First-principles data

* Co3Ga/amorphous HfSiO4 gate stack: r2SCAN (remark: a learned potential made the glass; this method failed a lab check: effective work function on HfO₂) effective work function 4.283 eV
* Cs2ReO3Cl3 [Pnma]: r2SCAN+rVV10 shear modulus 8.3 GPa, Young's modulus 21.7 GPa, Poisson ratio 0.31, density 4.47 g/cm³, hydrostatic bulk modulus 18.7 GPa, universal anisotropy index 0.34
* Ba2CaSn2Sb4 [C2/m]: HSE06 calculated band gap 0.00 eV
* ZrRhBi [F-43m], (001)-plane biaxial strain: +2%: r2SCAN volume 22.4 Å³ per atom
* CaMgGeO4 [Pnma]: r2SCAN lattice thermal conductivity along a at 300 K by the Boltzmann equation in r2SCAN 5.09 W/(m K), lattice thermal conductivity along b at 300 K by the Boltzmann equation in r2SCAN 7.41 W/(m K), lattice thermal conductivity along c at 300 K by the Boltzmann equation in r2SCAN 7.97 W/(m K), free path beyond which half of the heat is carried at 300 K by the Boltzmann equation in r2SCAN 43.7 nm, mean lattice thermal conductivity with one isotope of each element at 300 K by the Boltzmann equation in r2SCAN 6.94 W/(m K), share of the heat-carrying phonons' scattering that is by four-phonon collisions at 300 K by the Boltzmann equation in r2SCAN 3.2 %
* LaCo2Ge2 [I4/mmm]: r2SCAN percent change of axes for 1 percent of volume (a) 0.29, percent change of axes for 1 percent of volume (c) 0.41
* MgGa3 [Pm-3m]: r2SCAN colour CIELAB (L*) 95, colour CIELAB (a*) 1, colour CIELAB (b*) 2, colour CIELAB (C*) 2
* HgSO4 [Pmn21]: r2SCAN highest phonon frequency 1188 cm-1, highest longitudinal phonon frequency at gamma 1188 cm-1, mean phonon frequency 447 cm-1, Debye temperature of the mean phonon frequency 858 K, widest phonon gap 315 cm-1, zero point energy 83.2 meV/atom
* Y2NiIrGa4 [Amm2]: r2SCAN mean Bader basin volume (Y) 15.3 Å³, mean Bader basin volume (Ni) 16.5 Å³, mean Bader basin volume (Ir) 24.2 Å³, mean Bader basin volume (Ga) 17.7 Å³
* C4H12N12Na2O6 [C2/m], valence-band holes: r2SCAN + spin-orbit coupling (remark: The holes are so heavy that they may hop rather than move in bands, which the calculation assumes) Seebeck coefficient at 300 K (doping 1e+18 per cm³) 704 μV/K, Seebeck coefficient at 300 K (doping 1e+19 per cm³) 506 μV/K, Seebeck coefficient at 300 K (doping 1e+20 per cm³) 307 μV/K, Seebeck coefficient at 300 K (doping 1e+21 per cm³) 101 μV/K
* inverse spinel MgIn2O4 [P4122], T = 300 K: r2SCAN frequency below which heat is carried in 100 nm grains (50%) 72 cm-1, frequency below which heat is carried in 100 nm grains (90%) 160 cm-1
* CaPdAu6 [P4/mmm]: r2SCAN interband ε2 (0.5 eV) 83, interband ε2 (0.75 eV) 48, interband ε2 (1 eV) 25, interband ε2 (1.25 eV) 16, interband ε2 (1.5 eV) 13, interband ε2 (2 eV) 9.9
* FeRuRh3 [P21/m]: r2SCAN field gradient Vzz (Fe) 0.80 ×10²¹ V/m², field gradient's asymmetry (Fe) 0.60, field gradient Vzz (Ru) 0.63 ×10²¹ V/m², field gradient's asymmetry (Ru) 0.41, quadrupole coupling size (Ru) 7.03 MHz, highest NQR line (Ru) 2.04 MHz
* MgNb2RuSe6 [C2/m]: r2SCAN volume 21.7 Å³ per atom
* bixbyite In2O3 [Ia-3]: HSE06, on the structure from r2SCAN+rVV10, of the electrons alone, at long wavelengths birefringence in HSE06 0.000, refractive index in HSE06 2.004; vs measured: refractive index 2.08 (cubic, Tl2O3 type, at 589.3 nm)
* Ca2ZnSi [Fm-3m]: PET-OMat-S (machine-learned potential) (remark: without LO-TO splitting) highest zone-center phonon 197 cm⁻¹
* Ga2O3, Mg migration by the interstitial mechanism, β-phase, charge +2: RPA+ on r2SCAN's orbitals (remark: this method missed its lab check) migration barrier (along [0 1 0]) 0.67 eV
* PbBiO(AsO4) [C2/m], (11-1) slab, top layer Pb, then O: r2SCAN outer atoms move out from slab middle (Pb) -0.10 Å
* NaCl-type SrO: r2SCAN lattice thermal conductivity along a at 300 K by the Boltzmann equation in r2SCAN 13.44 W/(m K), lattice thermal conductivity along b at 300 K by the Boltzmann equation in r2SCAN 13.44 W/(m K), lattice thermal conductivity along c at 300 K by the Boltzmann equation in r2SCAN 13.44 W/(m K), free path beyond which half of the heat is carried at 300 K by the Boltzmann equation in r2SCAN 101.4 nm, mean lattice thermal conductivity with one isotope of each element at 300 K by the Boltzmann equation in r2SCAN 13.48 W/(m K), share of the heat-carrying phonons' scattering that is by four-phonon collisions at 300 K by the Boltzmann equation in r2SCAN 11.7 %; vs measured: thermal conductivity 10 W/(m K) (ceramic, 298 K), thermal conductivity 5 W/(m K) (cubic, 293 K)
* CaScTaIr2 [I-4m2]: r2SCAN states at Fermi level with spin-orbit coupling 0.67 per eV per atom, cohesive energy with spin-orbit coupling 5.97 eV/atom
* B3 CaO: AM05 mean electronic relative permittivity 3.287, long-wavelength refractive index (mean over directions) 1.813, birefringence (extraordinary less ordinary index) 0.000; vs measured: CaO (Fm-3m): refractive index 1.837 (single crystal, at 589 nm, 298 K); CaO (NaCl type, Fm-3m): electronic permittivity 3.28
* Ag2CdSnS4 [I-42m], bismuth-on-sulfur substitution, 1 of 16 replaced: HSE06 (remark: doubtful) net spin moment of the cell 0.000 μB, largest spin moment on one atom 0.000 μB
* amorphous Fe77B13Nb10: r2SCAN (remark: a learned potential made the glass) harmonic heat capacity (500 K) 0.440 J/(g K), harmonic heat capacity (600 K) 0.446 J/(g K)
* RbSr(CO3)F [P-6m2], valence-band holes: HSE06 + spin-orbit coupling highest power factor over relaxation time (300 K) 11 ×10¹⁰ W/(m K² s), highest power factor over relaxation time (600 K) 20 ×10¹⁰ W/(m K² s), highest power factor over relaxation time (900 K) 25 ×10¹⁰ W/(m K² s)
* D8m V5Si3 (100) surface: PBEsol work function 3.68 eV
* Ga5Al2As5Sb2 [R3m]: PET-OMAD-S+D3(BJ) (machine-learned potential) lowest optical phonon at the zone centre (negative if imaginary) 29.87 cm⁻¹
* CoSb2F12 [P-1]: r2SCAN+U+rVV10 and HSE06 highest polar longitudinal frequency 725 cm-1
* ScNi2Zn [Fm-3m]: r2SCAN mean Bader charge (Sc) 1.52 e, mean Bader charge (Ni) -0.72 e, mean Bader charge (Zn) -0.08 e
* Tl2Ga2Te3 [C2/m]: r2SCAN+rVV10 mean Bader basin volume (Tl) 32.3 Å³, mean Bader basin volume (Ga) 19.8 Å³, mean Bader basin volume (Te) 41.1 Å³
* Zr11VO24 [Pmm2]: r2SCAN+U nearest neighbours (V–O) 1.82 Å, nearest neighbours (Zr–O) 2.02 Å
* RhSn2 [I4/mcm]: r2SCAN mean phonon frequency (Rh) 124 cm-1, mean phonon frequency (Sn) 118 cm-1
* Hf3Rh2CuGaAl2 [Cm], neutral hafnium vacancy (site 2 of 2), 27-atom simulation cell: M06-SX density of states within about 0.4 eV of the Fermi level 0.301 states/eV per atom